Calculated properties

Crystal  Space group  Functional  Refractive index at 589 nm (across c)  Refractive index at 589 nm (along c)
AgAsSe2  P3m1  r²SCAN+rVV10 shifted to the HSE06 gap  3.47  3.04